[r²SCAN] UNp₂HfN₄ (uranium neptunium hafnium nitride) (space group #10): unit cell volume = 111.0 Å³, number of atoms in the cell = 8
[HSE06] Ga3Sb2 (space group R-3m): cell volume (hexagonal axes, Z = 3) = 344.2 Å³